First-principles data

Q: What does r2SCAN meta-GGA give for orthorhombic La3 Si2 Zn1 [Pnma, No. 62]?
A: The C11 is 115 GPa, the C12 is 35.4 GPa, the C13 is 38.8 GPa, the C22 is 111 GPa, the C23 is 27.6 GPa and the C33 is 62.3 GPa.

Q: What does SG4 give for rhombohedral Be1 S2 Se2 Zn3 [R3m, No. 160]?
A: The m_e* is 0.16 m0.

Task: estimate the r²SCAN+rVV10 result for amorphous As32Si25Te43 (remark: a learned potential made the glass).
Answer: c_v (harmonic, 100 K) 0.187 J g⁻¹ K⁻¹, c_v (harmonic, 150 K) 0.226 J g⁻¹ K⁻¹, c_v (harmonic, 200 K) 0.248 J g⁻¹ K⁻¹, c_v (harmonic, 250 K) 0.261 J g⁻¹ K⁻¹, c_v (harmonic, 300 K) 0.269 J g⁻¹ K⁻¹ and c_v (harmonic, 400 K) 0.278 J g⁻¹ K⁻¹

Task: estimate the GW (G0W0@r²SCAN) result for beta-hafnium molybdate.
Answer: calculated bandgap energy 4.84 eV

Task: estimate the AM05 result for trigonal Ga1 N2 Y1 [P3m1, No. 156].
Answer: atomic volume 14.7 Å³ per atom

Task: estimate the DFT-LDA result for trigonal ordered VWS3.5Te0.5 [P3m1, No. 156] (on the lattice of Nb2W2S7Te).
Answer: net spin moment 0.07 μ_B/atom

Q: What does r²SCAN+rVV10 give for BeTe (110) on an InGaAs2 (112) [zincblende (110)] substrate?
A: The interfacial separation energy per unit area is 1.30 J m⁻², the shortest interatomic distance across the interface is 2.23 Å and the interface dipole is 0.06 eV.

Task: estimate the DFT (PBEsol) result for monoclinic ordered Mg0.5Cd0.25Zn0.25Se0.25S0.75 [Cm, No. 8].
Answer: B_0 59 GPa